BiSbAs [Cm] was studied in r²SCAN+rVV10, where its ħω_p equals 1.24 eV, its vF,rms equals 5.21 ×10⁵ m/s, its resistivity–mean free path product (ρλ) equals 177 ×10⁻¹⁶ Ω m², its minimum plasma frequency equals 1.09 eV, its ωp,max equals 1.43 eV and its ρ × λ (best axis) equals 136 ×10⁻¹⁶ Ω m².

Within r2SCAN, elemental gallium (Ga) [Cmcm] is found to have a ħω_p of 10.65 eV, a vF,rms of 16.0 ×10⁵ m/s, a resistivity–mean free path product (ρλ) of 7.25 ×10⁻¹⁶ Ω m², a minimum plasma frequency of 9.63 eV, an ωp,max of 12.12 eV and a ρ × λ (best axis) of 5.66 ×10⁻¹⁶ Ω m².

Within r²SCAN+rVV10, Bi₄CuLa₂ [P-4m2] is found to have a ħω_p of 4.83 eV, a vF,rms of 8.16 ×10⁵ m/s, a resistivity–mean free path product (ρλ) of 18.9 ×10⁻¹⁶ Ω m², a minimum plasma frequency of 1.84 eV, an ωp,max of 5.77 eV and a ρ × λ (best axis) of 13.5 ×10⁻¹⁶ Ω m².

Within r²SCAN+rVV10, Au₅Ba₂Bi₃ [Ibam] is found to have a ħω_p of 2.50 eV, a vF,rms of 4.69 ×10⁵ m/s, a resistivity–mean free path product (ρλ) of 39.8 ×10⁻¹⁶ Ω m², a minimum plasma frequency of 1.68 eV, an ωp,max of 2.89 eV and a ρ × λ (best axis) of 29.2 ×10⁻¹⁶ Ω m².

LaNiSb [P63/mmc] was studied in r2SCAN, where its ħω_p equals 2.22 eV, its vF,rms equals 3.76 ×10⁵ m/s, its resistivity–mean free path product (ρλ) equals 40.2 ×10⁻¹⁶ Ω m², its minimum plasma frequency equals 1.33 eV, its ωp,max equals 2.55 eV and its ρ × λ (best axis) equals 31.7 ×10⁻¹⁶ Ω m².

La₄Ni₃Si [Pmm2] was studied in r2SCAN, where its ħω_p equals 2.48 eV, its vF,rms equals 2.65 ×10⁵ m/s, its resistivity–mean free path product (ρλ) equals 23.4 ×10⁻¹⁶ Ω m², its minimum plasma frequency equals 2.13 eV, its ωp,max equals 3.03 eV and its ρ × λ (best axis) equals 16.4 ×10⁻¹⁶ Ω m².

IrRh₂Y [R-3m] was studied in r2SCAN, where its ħω_p equals 3.41 eV, its vF,rms equals 3.02 ×10⁵ m/s, its resistivity–mean free path product (ρλ) equals 13.8 ×10⁻¹⁶ Ω m², its minimum plasma frequency equals 3.24 eV, its ωp,max equals 3.49 eV and its ρ × λ (best axis) equals 13.6 ×10⁻¹⁶ Ω m².

Al₃CaFe [Pm-3m] was studied in r2SCAN, where its ħω_p equals 2.01 eV, its vF,rms equals 3.67 ×10⁵ m/s, its resistivity–mean free path product (ρλ) equals 48.0 ×10⁻¹⁶ Ω m² and its spin polarization P of the electric current equals 84 %.

Within r2SCAN, CaGaPd [P-62m] is found to have a ħω_p of 4.69 eV, a vF,rms of 5.58 ×10⁵ m/s, a resistivity–mean free path product (ρλ) of 13.5 ×10⁻¹⁶ Ω m², a minimum plasma frequency of 4.42 eV, an ωp,max of 4.82 eV and a ρ × λ (best axis) of 13.1 ×10⁻¹⁶ Ω m².

Within r2SCAN, CaCd₂Pd [Pnma] is found to have a ħω_p of 4.18 eV, a vF,rms of 5.54 ×10⁵ m/s, a resistivity–mean free path product (ρλ) of 16.7 ×10⁻¹⁶ Ω m², a minimum plasma frequency of 3.75 eV, an ωp,max of 4.54 eV and a ρ × λ (best axis) of 14.4 ×10⁻¹⁶ Ω m².

Within r2SCAN, AlGa₂Ir₂NiV₃ [Amm2] is found to have a ħω_p of 1.62 eV, a vF,rms of 1.85 ×10⁵ m/s, a resistivity–mean free path product (ρλ) of 36.7 ×10⁻¹⁶ Ω m², a minimum plasma frequency of 1.13 eV, an ωp,max of 2.15 eV and a ρ × λ (best axis) of 23.3 ×10⁻¹⁶ Ω m².

CuIrPdTi [F-43m] was studied in r2SCAN, where its ħω_p equals 3.29 eV, its vF,rms equals 4.75 ×10⁵ m/s and its resistivity–mean free path product (ρλ) equals 22.8 ×10⁻¹⁶ Ω m².